Computed values

At the r2SCAN+rVV10 level, amorphous Ge48Se38Te14 (remark: a learned potential made the glass) shows a density of 4.97 g/cm³.
According to DFT (r2SCAN), TeO2 (tellurium(IV) oxide) in P3221, no. 154 has a density of 4.74 g/cm³, an energy above competing phases of 138 meV/atom and a cohesive energy of 3.57 eV/atom. As measured, TeO2 (P41212) has a cohesive energy of 3.57 eV per atom (heats of formation). As measured, TeO2 (phase not stated) has a density of 5.91 g/cm³ (one of two forms listed, form not named).
At the a learned potential level, a-Se0.54Ge0.26As0.2 shows a density of 4.251 g/cm³, a number density of 33.461 atoms/nm³ and a mean coordination of 2.731.
At the r2SCAN+rVV10 level, Cu2FPS4Sn in I-4, no. 82 shows a density of 4.19 g/cm³, an energy above competing phases of 54 meV/atom and a cohesive energy of 3.85 eV/atom.
According to r2SCAN+rVV10, Mn3SbTe3 in P63/m has a density of 5.91 g/cm³.
According to r2SCAN+rVV10, the cesium silver scandium chloride Cs2AgScCl6 in Fm-3m, no. 225 has a density of 3.75 g/cm³, an energy above competing phases of -20 meV/atom and a cohesive energy of 3.86 eV/atom.
At the r2SCAN+rVV10 level, a-Zr0.53Si0.47O2 (remark: a learned potential made the glass) shows a density of 3.81 g/cm³.
According to r2SCAN+rVV10, a-Al0.73Si0.16Zr0.11O1.64 (remark: a learned potential made the glass) has a density of 3.27 g/cm³.
According to DFT (r2SCAN), amorphous Fe0.57Co0.21Ta0.12Cr0.1 alloy (remark: a learned potential made the glass) has a density of 9.37 g/cm³.
At the DFT (r2SCAN) level, B2BaGa2O7 in Cmcm, no. 63 shows a density of 4.59 g/cm³, an energy above competing phases of -7 meV/atom and a cohesive energy of 5.90 eV/atom.
At the r2SCAN+rVV10 level, a-Se0.61Te0.24As0.15 shows a density of 4.723 g/cm³, a Young's modulus of 15.464 GPa, a mean coordination of 2.243 and a mean bond length of 2.509 Å.
According to DFT (r2SCAN), BeP2Si in Pca21, no. 29 has a density of 2.46 g/cm³, an energy above competing phases of -148 meV/atom and a cohesive energy of 4.26 eV/atom.
According to a learned potential, a-Te0.516Se0.254Si0.18Sb0.05 has a density of 4.553 g/cm³, a number density of 28.256 atoms/nm³ and a mean coordination of 2.512.
According to DFT (r2SCAN), the manganese gallium germanide Mn4Ga3Ge in P4/mmm, no. 123 has a density of 7.34 g/cm³, an energy above competing phases of 28 meV/atom, a cohesive energy of 3.35 eV/atom and a states at Fermi level of 0.37 per eV per atom.
At the r2SCAN+rVV10 level, YAlTe3 in Cmc21 shows a density of 4.83 g/cm³, an energy above competing phases of 23 meV/atom and a cohesive energy of 4.20 eV/atom.
According to r2SCAN+rVV10, a-Zr0.9Ta0.1O2.05 (remark: a learned potential made the glass) has a density of 5.782 g/cm³, a Young's modulus of 129.913 GPa, a mean coordination of the cations of 6.474, a mean bond length of 2.123 Å and a formation energy of -3.590 eV/atom.
According to DFT (r2SCAN), Ag2BeSe4Si in I-4, no. 82 has a density of 5.29 g/cm³, an energy above competing phases of 15 meV/atom and a cohesive energy of 3.52 eV/atom.
According to optB86b-vdW, GeTe (germanium(II) telluride) in P63mc, no. 186 has a density of 5.86 g/cm³, an energy above competing phases of 13 meV/atom and a states at Fermi level of 0.06 per eV per atom. When GeTe (R3m) is measured, the density is 6.14 g/cm³.
At the DFT (r2SCAN) level, the barium strontium carbide BaSrC3 in P21/m, no. 11 shows a density of 4.57 g/cm³, an energy above competing phases of 24 meV/atom and a cohesive energy of 5.46 eV/atom.
According to DFT (PBEsol), the Co-Pd-Pt-Mn compound Co2PdPtMn8 in C2/m, no. 12 (remark: doubtful) has a density of 10.24 g/cm³, a mean distance to the nearest neighbour of 2.524 Å, a lattice constant a of 7.159 Å, a lattice constant b of 7.130 Å, a lattice constant c of 5.742 Å and a β of the conventional cell of 108.2 °.
According to r2SCAN+rVV10, amorphous Hf60Sr33Ti7 oxide (remark: a learned potential made the glass) has a density of 7.25 g/cm³.
According to DFT (r2SCAN), Ta3Mo in P4/mmm has a density of 15.31 g/cm³, a mean distance to the nearest neighbour of 2.823 Å, a lattice constant a of 4.611 Å, a lattice constant c of 3.258 Å and a mean distance from the Ta site to its first shell of neighbours of 2.976 Å.
At the r2SCAN+rVV10 level, the neodymium bismuth oxide Nd2BiO2 in Cmce, no. 64 shows a density of 7.89 g/cm³ and an energy above competing phases of -92 meV/atom.
According to DFT (r2SCAN), Mo (molybdenum) in P6/mmm, no. 191 has a density of 9.967 g/cm³, a mean distance to the nearest neighbour of 2.541 Å, a lattice constant a of 4.668 Å, a lattice constant c of 2.541 Å and a mean distance from the Mo site to its first shell of neighbours of 2.859 Å. As measured, Mo (Im-3m) has a density of 10.1 g/cm³ (293 K).
According to DFT (r2SCAN), the hafnium titanium phosphide HfTi3P5 in Cm, no. 8 has a density of 5.031 g/cm³, a mean distance to the nearest neighbour of 2.474 Å, a lattice constant a of 11.15 Å, a lattice constant b of 5.043 Å, a lattice constant c of 7.869 Å and a β of the conventional cell of 134.7 °.
According to r2SCAN+U, the nickel aluminum oxide NiAl3O5 in Pmmm, no. 47 has a density of 3.71 g/cm³ and an energy above competing phases of 240 meV/atom.
At the r2SCAN+rVV10 level, the magnesium silver antimonide Mg3AgSb3 in P3m1, no. 156 shows a density of 5.20 g/cm³, an energy above competing phases of 29 meV/atom, a cohesive energy of 2.75 eV/atom and a states at Fermi level of 0.10 per eV per atom.
According to DFT (r2SCAN), the Y-Cu compound Y5Cu2 in C2/c, no. 15 has a density of 5.08 g/cm³, an energy above competing phases of 18 meV/atom, a cohesive energy of 4.19 eV/atom and a states at Fermi level of 0.86 per eV per atom.
At the r2SCAN+rVV10 level, amorphous aluminum hafnium silicon oxynitride (Hf/(Al+Hf+Si) = 0.24, Si/(Al+Hf+Si) = 0.21, N/(N+O) = 0.28) (remark: a learned potential made the glass) shows a density of 4.84 g/cm³.
At the DFT (r2SCAN) level, GeN4SnZn2 in I-4, no. 82 shows a density of 6.35 g/cm³, an energy above competing phases of 15 meV/atom and a cohesive energy of 3.85 eV/atom.
At the r2SCAN+rVV10 level, O7PTmW in P212121, no. 19 shows a density of 6.74 g/cm³ and an energy above competing phases of 142 meV/atom.
At the r2SCAN+rVV10 level, a-In0.55Zn0.35Al0.1O1.33 (remark: a learned potential made the glass) shows a density of 6.13 g/cm³.